{"formula": "Bi3Se4", "sg": "R-3m, no. 166", "case": "at a temperature of 300 K", "xc": "r2SCAN+rVV10", "heat-carrier mean free path (median) [nm]": 9.3, "median vg of heat-carrying phonons [km s⁻¹]": 1.3, "median relaxation time of heat-carrying phonons [ps]": 6.1}
{"formula": "rock-salt lutetium monobismuthide", "sg": "Fm-3m, no. 225", "case": "n-type conduction", "xc": "HSE06 + SOC", "thermoelectric power (TEP) at 600 K with doping of 1e+18 per cubic centimetre [μV K⁻¹]": -14, "thermoelectric power (TEP) at 600 K with doping of 1e+19 per cubic centimetre [μV K⁻¹]": -14, "thermoelectric power (TEP) at 600 K with doping of 1e+20 per cubic centimetre [μV K⁻¹]": -14, "thermoelectric power (TEP) at 600 K with doping of 1e+21 per cubic centimetre [μV K⁻¹]": -15}
{"formula": "Rh3Cu5", "sg": "R-3m, no. 166", "xc": "r2SCAN meta-GGA", "DOS at the Fermi level [per eV per atom]": 0.84}
{"formula": "La2Rh4SnP3", "sg": "P-4m2, no. 115", "case": "119Sn Mössbauer resonance", "xc": "r2SCAN meta-GGA", "isomeric shift of Sn referred to CaSnO3 or SnO2 [mm/s]": 1.89, "quadrupole splitting (QS) at the Sn site [mm/s]": 1.81, "EFG Vzz (Sn) [×10²¹ V/m²]": -21.8, "ηQ(Sn)": 0.00}
{"formula": "CuBSe2", "sg": "Pna2_1, no. 33", "case": "Se self-interstitial (Se_i), growth conditions giving the lowest defect formation energy", "xc": "r2SCAN with HSE06 band edges", "defect formation enthalpy with the Fermi energy at midgap [eV]": 3.44}
{"formula": "CaCoC", "sg": "P-1, no. 2", "xc": "r2SCAN meta-GGA", "mean atoms-in-molecules (AIM) basin volume for Ca [Å3]": 14.4, "mean atoms-in-molecules (AIM) basin volume for Co [Å3]": 17.2, "mean atoms-in-molecules (AIM) basin volume for C [Å3]": 15.0}
{"formula": "SbAsTe3", "sg": "Pnma, no. 62", "xc": "r2SCAN+rVV10", "bulk modulus B0 [GPa]": 25}
{"formula": "InSb3S2Te4", "sg": "P1, no. 1", "case": "2D slab, 2-layer-thick film", "xc": "HSE06+D3(BJ)", "surface electron affinity χ [eV]": 4.85}
{"formula": "sinoite (disilicon dinitride oxide)", "case": "F–H complex (F_O–H_i)", "xc": "HSE06 hybrid DFT", "remark": "the host may rearrange around F_O–H_i(0)", "charge-state transition level (2+/0) referenced to the VBM [eV]": 1.93, "charge-state transition level (2+/0) under the CBM [eV]": 4.68, "charge-state transition level (0/2-) referenced to the VBM [eV]": 5.23, "charge-state transition level (0/2-) under the CBM [eV]": 1.38}
{"formula": "Mg4CrZn5Sn6As16", "sg": "P-4, no. 81", "xc": "r2SCAN+rVV10", "cell volume per atom [A^3/atom]": 25.3}
{"formula": "ordered Zn2Sn0.5Ge0.5O4", "sg": "I-4m2, no. 119", "xc": "HSE06 hybrid DFT", "calculated width of the largest electronic gap close to EF [eV]": 2.762, "calculated E_gap (HOMO-LUMO) [eV]": 2.762}
{"formula": "Hf2Co3Zn", "sg": "R-3m, no. 166", "xc": "r2SCAN meta-GGA", "EFG Vzz (Hf) [×10²¹ V/m²]": -1.75, "ηQ(Hf)": 0.00, "absolute value of the nuclear quadrupole coupling constant of hafnium [MHz]": 143, "highest NQR transition frequency for Hf [MHz]": 30.6, "EFG Vzz (Co) [×10²¹ V/m²]": 2.82, "ηQ(Co)": 0.23}
{"formula": "HfSTe", "sg": "P-3m1, no. 164", "case": "substitutional Bi impurity at the Te site (Bi_Te), 1/8 substitution", "xc": "rVV10", "remark": "doubtful", "substitution energy E_sub [eV]": 1.43}
{"formula": "film of CoGa(110) (Pm-3m) on AgAuF4(110) (I4/mcm)", "xc": "r2SCAN+rVV10", "remark": "this method failed a lab check: work of separation", "work per unit area to separate the interface into two free surfaces [J/m2]": 1.14}
{"formula": "Ca2CoVO6", "sg": "P2_1/c, no. 14", "xc": "r2SCAN+U", "ΔEf [eV per atom]": -2.52}
{"formula": "GaAlN2", "sg": "Pmc21", "case": "-3% biaxial strain in the (001) plane, other dimensions held", "xc": "DFT-LDA", "calculated band gap [eV]": 3.36}
{"formula": "Rb2Tl2PtO6", "sg": "C2/m", "xc": "r2SCAN + SOC", "spin splitting of the valence band [meV]": 0.00, "valence-band spin-splitting coefficient α [eV Å]": 0.00, "CB spin splitting [meV]": 0.00, "coefficient α of the linear-in-k spin splitting in the conduction band [eV Å]": 0.00}
{"formula": "CaPd4SnP2", "sg": "P4/mmm, no. 123", "xc": "r2SCAN meta-GGA", "average Bader charge of Ca [e]": 1.44, "average Bader charge of Pd [e]": -0.35, "average Bader charge of Sn [e]": 0.67, "average Bader charge of P [e]": -0.36}
{"formula": "Ba2CrTiSe6", "sg": "P-3m1, no. 164", "xc": "HSE06 hybrid DFT", "calculated band gap [eV]": 0.00}
{"formula": "LuHCl", "sg": "R-3m, no. 166", "xc": "r2SCAN + SOC", "remark": "The undoped crystal's own electrons and holes change the coefficient by 10 μV/K or more up to 10²⁰ per cm³ at 300 K, up to 10²⁰ at 600 K and up to 10²⁰ at 900 K, and the second set's often at heavier doping and lower temperature too. Those values, of which some even have their sign reversed, hang on the overlap, and on giving electrons and holes the same relaxation time. r2SCAN can close a real gap. HSE06 gives these bands no gap", "ni(300 K) [cm⁻³]": 5.6e+20, "ni(600 K) [cm⁻³]": 5.8e+20, "ni(900 K) [cm⁻³]": 6.2e+20}
{"formula": "CoRhNi4Al8", "sg": "P2/m, no. 10", "xc": "DFT (PBEsol)", "N(E) within ~0.4 eV of EF [states/eV per atom]": 0.265}
{"formula": "C7H8ClNO6", "sg": "P-1", "xc": "r2SCAN+rVV10", "EFG Vzz (N) [×10²¹ V/m²]": 2.26, "ηQ(N)": 0.23, "absolute value of the nuclear quadrupole coupling constant of nitrogen [MHz]": 1.12, "highest NQR transition frequency for N [MHz]": 0.901, "EFG Vzz (Cl) [×10²¹ V/m²]": 0.34, "ηQ(Cl)": 0.87}
{"formula": "Fe6Ga2Al", "sg": "C2/m, no. 12", "xc": "r2SCAN meta-GGA", "bulk modulus B0 [GPa]": 156}
{"formula": "MgPd2Ag", "sg": "P4/mmm", "xc": "rev-vdW-DF2", "remark": "doubtful: the average over energy may be far from the value at the Fermi level itself, and can even change the other way", "N(E) within ~0.4 eV of EF [states/eV per atom]": 0.367}